* KC8 (space group Fddd): PET-OMAD-S (machine-learned potential) cell volume V (Z = 8) 895.0 Å³, volume per atom 12.43 Å³
* Hf5Zn (space group P4/mmm): r2SCAN+SOC cell volume V (Z = 1) 125.6 Å³
* Rb₂Pd₃Se₄ (space group Fddd, orthorhombic): GGA-PBEsol cell volume V (72 atoms) 1897 Å³
* CdSnO₂ (space group P4/mmm, tetragonal): GGA-PBEsol cell volume V 57.85 Å³, number of formula units Z 1
* Y₃Bi₈InTa₄O₂₈ (space group P2/m, monoclinic): r2SCANh cell volume V 631.0 Å³, number of atoms in the cell 44
* YNi3Rh2 (space group Cmmm): r²SCAN cell volume V (Z = 2) 174.6 Å³, volume per atom 14.55 Å³
* B2 HfCo: vdW-DF-cx cell volume V (2 atoms) 30.14 Å³
* Li3LuF6 (space group Cmc21): r²SCAN cell volume V (40 atoms) 434.8 Å³
* mullite-type BiMn₂O₅: GGA-PBEsol cell volume V (Z = 4) 360.6 Å³
* TiCu₆Zn (space group C2/m, monoclinic): r²SCAN cell volume V 196.2 Å³, number of atoms in the cell 16
* HfZr2Ge2 (space group P4/mbm): r2SCAN+rVV10 cell volume V 190.9 Å³, number of formula units Z 2
* cubic ReO3 (space group Pm-3m): RPBE cell volume V (Z = 1) 55.44 Å³
* ScAgGa (space group P6̄m2, hexagonal): MACE-MPA-0 (machine-learned potential) cell volume V (3 atoms) 56.46 Å³, volume per atom 18.82 Å³
* Pd₂GeSi (space group P2₁/m, monoclinic): PET-OMat-S (machine-learned potential) cell volume V 127.1 Å³, number of formula units Z 2
* bismuth antimonide (BiSb) (space group P6₃mc, hexagonal): MS2 cell volume V (4 atoms) 159.3 Å³
* LaCuO₃ (space group Ama2, orthorhombic): r²SCAN cell volume V (Z = 4) 278.1 Å³